monoclinic NbZrPt₂S₈ (No. 12) by r2SCAN+rVV10 -> E_form -1.02 eV atom⁻¹
trigonal ScBi₄Se₇ (No. 164) by r2SCAN+rVV10 -> E_form -0.65 eV atom⁻¹
trigonal YMg₂Si₂ (No. 164) by r²SCAN -> E_form -0.36 eV atom⁻¹
trigonal RbLiHgF₆ (No. 149) by PBEsol -> E_form -1.79 eV atom⁻¹